DFT results

MgCoSi₂ in Cmcm / r2SCAN meta-GGA / occupation n_3d per Co atom 8.2 / band center ε_3d − E_F of occupied Co states -2.24 eV / occupation n_3p per Si atom 3.1 / band center ε_3p − E_F of occupied Si states -4.37 eV
RbTaOBr4 in C2 / r2SCAN+rVV10 / occupation n_4p per Br atom 5.4 / VBM-referenced center of mass of the occupied Br 4p partial DOS -1.34 eV
LaNpO4(OH)2 in P-1 / r2SCAN meta-GGA / occupation n_5d per La atom 1.0 / VBM-referenced center of mass of the occupied La 5d partial DOS -2.71 eV / occupation n_4f per La atom 0.2 / VBM-referenced center of mass of the occupied La 4f partial DOS -1.64 eV / occupation n_6d per Np atom 1.7 / VBM-referenced center of mass of the occupied Np 6d partial DOS -3.25 eV
NaCl-type tin antimonide / r2SCAN+rVV10 / occupation n_5p per Sb atom 3.3 / band center ε_5p − E_F of occupied Sb states -2.91 eV
Fe₂CoNi₃ in Cmmm / r2SCAN meta-GGA / occupation n_3d per Fe atom 6.6 / band center ε_3d − E_F of occupied Fe states -3.36 eV / occupation n_3d per Co atom 7.8 / band center ε_3d − E_F of occupied Co states -2.78 eV / occupation n_3d per Ni atom 8.8 / band center ε_3d − E_F of occupied Ni states -2.46 eV
LaY₃Pt₈ in P3m1 / r2SCAN meta-GGA / occupation n_5d per Pt atom 8.9 / band center ε_5d − E_F of occupied Pt states -3.55 eV
Ag₂ZnNiF₆ in P1̄ / r2SCAN+U / occupation n_2p per F atom 5.7 / VBM-referenced center of mass of the occupied F 2p partial DOS -3.72 eV
La2MgTiO6 in C2/m / r2SCAN meta-GGA / occupation n_5d per La atom 1.1 / VBM-referenced center of mass of the occupied La 5d partial DOS -2.43 eV / occupation n_4f per La atom 0.2 / VBM-referenced center of mass of the occupied La 4f partial DOS -1.50 eV / occupation n_3d per Ti atom 1.9 / VBM-referenced center of mass of the occupied Ti 3d partial DOS -2.90 eV
YScNiRu in P4mm / r2SCAN meta-GGA / occupation n_4d per Ru atom 7.5 / band center ε_4d − E_F of occupied Ru states -1.99 eV
LiSbSeS in Cc / r2SCAN meta-GGA / occupation n_5s per Sb atom 1.8 / VBM-referenced center of mass of the occupied Sb 5s partial DOS -8.95 eV / occupation n_5p per Sb atom 2.5 / occupation n_4p per Se atom 4.6 / VBM-referenced center of mass of the occupied Se 4p partial DOS -3.20 eV / occupation n_3p per S atom 4.9
La2Ag3Ga in Imm2 / r2SCAN meta-GGA / occupation n_5d per La atom 2.1 / band center ε_5d − E_F of occupied La states -2.00 eV / occupation n_4f per La atom 0.1 / band center ε_4f − E_F of occupied La states -1.57 eV / occupation n_4d per Ag atom 9.7 / band center ε_4d − E_F of occupied Ag states -5.17 eV
Sc4AgAu3 in R-3m / r2SCAN meta-GGA / occupation n_3d per Sc atom 1.9 / band center ε_3d − E_F of occupied Sc states -2.29 eV / occupation n_4d per Ag atom 9.7 / band center ε_4d − E_F of occupied Ag states -5.35 eV / occupation n_5d per Au atom 9.6 / band center ε_5d − E_F of occupied Au states -5.24 eV
LiMgAsO₄ in Pnma / r2SCAN meta-GGA / occupation n_4s per As atom 0.5 / VBM-referenced center of mass of the occupied As 4s partial DOS -7.92 eV / occupation n_4p per As atom 1.2 / VBM-referenced center of mass of the occupied As 4p partial DOS -4.44 eV / occupation n_2p per O atom 5.1 / VBM-referenced center of mass of the occupied O 2p partial DOS -2.13 eV
KAuI₃ in P2₁/c / r2SCAN+rVV10 / occupation n_3p per K atom 6.0 / VBM-referenced center of mass of the occupied K 3p partial DOS -13.29 eV / occupation n_5d per Au atom 9.5 / VBM-referenced center of mass of the occupied Au 5d partial DOS -3.54 eV / occupation n_5p per I atom 5.4 / VBM-referenced center of mass of the occupied I 5p partial DOS -1.87 eV
BiSiF7 in P21 / r2SCAN meta-GGA / occupation n_2p per F atom 5.6 / VBM-referenced center of mass of the occupied F 2p partial DOS -2.36 eV
Hf₄MnN₂ in Cmcm / r2SCAN meta-GGA / occupation n_5d per Hf atom 2.8 / band center ε_5d − E_F of occupied Hf states -2.59 eV / occupation n_3d per Mn atom 5.7 / band center ε_3d − E_F of occupied Mn states -2.14 eV / occupation n_2p per N atom 4.1 / band center ε_2p − E_F of occupied N states -5.13 eV